First-principles data

Q: What does r2SCAN with HSE06 band edges give for ZrOs on 4H-SiC(000-1) (remark: this method failed its lab check)?
A: The Ec − EF at the interface is 1.72 eV and the EF − Ev at the interface is 1.42 eV.

Q: What does r2SCAN+rVV10 with HSE06 band edges give for fcc Ag (111) deposited on tetragonal SrWO4 (101), coincidence cell 3 (remark: this method failed a lab check: a barrier's change between two metals on one substrate)?
A: The Ec − EF at the interface is 2.49 eV and the EF − Ev at the interface is 3.46 eV.

Q: What does r2SCAN with HSE06 band edges give for VPd3 on Si(111) (remark: this method failed its lab check)?
A: The Ec − EF at the interface is 0.53 eV and the EF − Ev at the interface is 0.59 eV.

Task: estimate the r2SCAN+rVV10 with HSE06 band edges result for rhombohedral Ti2O3 (01-12) deposited on rhombohedral ZnSnF6 (01-12) (remark: this method failed a lab check: a barrier's change between two metals on one substrate).
Answer: Ec − EF at the interface 1.34 eV and EF − Ev at the interface 4.99 eV